Computed values

DFT (r2SCAN) gives orthorhombic PbZrF6 (lead hexafluorozirconate) (space group Cmme, orthorhombic) a conventional cell volume (Z = 4) of 451.5 Å³.

DFT (r2SCAN) predicts that Ca2(C2O4)Cl2·2H2O (space group C2/m) has a conventional cell volume (Z = 2) of 376.6 Å³.

DFT (r2SCAN) predicts that monoclinic Fe5CoAl6 (space group P2/m, monoclinic) has a conventional cell volume (Z = 1) of 148.0 Å³.

DFT-PBE gives W2Al (space group I4/mmm) a conventional cell volume of 94.80 Å³ and a number of atoms in the cell of 6.

DFT (r2SCAN) predicts that monoclinic TaW2Ti4Mo2 (space group C2/m, monoclinic) has a conventional cell volume of 293.2 Å³, a number of formula units Z of 2 and a volume per atom of 16.29 Å³.

hybrid DFT (HSE06) gives orthorhombic Rb2In4IClBr4 (space group Cmmm, orthorhombic) a conventional cell volume (24 atoms) of 959.6 Å³.

DFT (r2SCAN) gives tetragonal NaCu3O4 (space group P4/mmm, tetragonal) a conventional cell volume of 97.04 Å³ and a number of formula units Z of 1.

r2SCAN+rVV10 predicts that tetragonal MnZn2As2 (space group I-42m, tetragonal) has a conventional cell volume (Z = 8) of 802.0 Å³.

DFT (r2SCAN) predicts that Mg3HgO4 (space group C2/m) has a conventional cell volume of 170.8 Å³, a number of formula units Z of 2 and a volume per atom of 10.67 Å³.

DFT-PBEsol gives GeTiO3 (space group P4mm) a conventional cell volume of 61.73 Å³, a number of formula units Z of 1 and a volume per atom of 12.35 Å³.

DFT (r2SCAN) predicts that hexagonal yttrium oxysulphide (space group P-3m1, trigonal) has a conventional cell volume of 82.20 Å³ and a number of formula units Z of 1.

vdW-DF2 predicts that monoclinic Ag2CdSnSTe3 (space group Cm, monoclinic) has a conventional cell volume of 564.8 Å³ and a number of formula units Z of 2.